Simulation summary

[HSE06 with spin-orbit coupling where it matters, at 300 K] As2In2Sr in P63/mmc, No. 194: density of states effective mass of holes calculated with the HSE06 hybrid functional = 0.17 m₀
[HSE06 with spin-orbit coupling where it matters, at 300 K] luzonite AlAs4Ga3 in P-43m, No. 215: density of states effective mass of holes calculated with the HSE06 hybrid functional = 0.68 m₀